orthorhombic C$_2$N$_2$S (space group Cmce, no. 64) was studied in HSE06+BSE, where its binding energy of the lowest direct exciton equals 2.545 eV, its energy of the lowest bright exciton equals 3.975 eV, its reflectance at 589 nm equals 7.527 % and its refractive index at 589 nm equals 1.756. Within r2SCAN+rVV10, BaCdPoO (space group P63mc) is found to have a calculated least direct gap of 1.22 eV and a calculated band gap with spin-orbit coupling of 0.55 eV. Within DFT (r2SCAN), hexagonal NiPdP (space group P-62m, no. 189) is found to have a resistivity rise at 300 K of 0.36 % per K, a resistivity at 77 K of 7.1 μΩ cm, a resistivity of 8nm wire along best of three axes at 300 K of 57 μΩ cm, a current weighted mean free path at 300 K of 3.6 nm, a Drude lifetime at 300 K of 7.5 fs and an electronic thermal conductivity by Wiedemann Franz at 300 K of 18 W/(m K). Within hybrid DFT (HSE06), a Mg self-interstitial in monoclinic Ca$_5$MgTe$_6$ (space group C2/m, no. 12) (remark: further charges may be stable) is found to have a transition level above valence band (+2/+1) of 1.43 eV, a transition level below conduction band (+2/+1) of 0.94 eV, a transition level above valence band (+1/0) of 2.21 eV and a transition level below conduction band (+1/0) of 0.17 eV. Within DFT (r2SCAN), rhombohedral SrScAu$_4$Zn$_2$ (space group R-3m, no. 166) is found to have a bulk modulus of 73 GPa. Within r2SCAN+rVV10 with HSE06 band edges, P63/mmc Tm(10-11) on F-43m BN(110) (remark: this method failed a lab check: a barrier's change between two metals on one substrate; 4f levels left out) is found to have an electron barrier of 2.64 eV and a hole barrier of 3.15 eV. Within DFT (r2SCAN), α-elemental tantalum is found to have a vibrational free energy (50 K) of 20 meV/atom, a vibrational free energy (100 K) of 15 meV/atom, a vibrational free energy (200 K) of -11 meV/atom, a vibrational free energy (298 K) of -49 meV/atom, a vibrational free energy (600 K) of -208 meV/atom and a vibrational free energy (1000 K) of -479 meV/atom. Within r2SCAN+rVV10, CoSi$_2$ (111)/PrMg (111) is found to have a work of separation of 3.06 J/m², a shortest distance across of 2.62 Å and a contact potential of 2.70 eV.